{"compound": "LaCo3", "space_group": "Pmmn", "method": "r2SCAN", "volume of the unit cell (Z = 2) [Å³]": 144.2, "volume per atom [Å³]": 18.03}
{"compound": "Y2Ni3Si5", "space_group": "Ibam", "method": "r2SCAN", "volume of the unit cell [Å³]": 595.2, "number of atoms in the cell": 40, "volume per atom [Å³]": 14.88}
{"compound": "La3Ti2N3O4", "space_group": "I-4m2", "method": "PET-OMAD-S+D3(BJ) (machine-learned potential)", "volume of the unit cell (24 atoms) [Å³]": 309.0}
{"compound": "ZrTiSi", "space_group": "P4/nmm", "method": "r2SCAN", "volume of the unit cell [Å³]": 105.7, "number of atoms in the cell": 6, "volume per atom [Å³]": 17.62}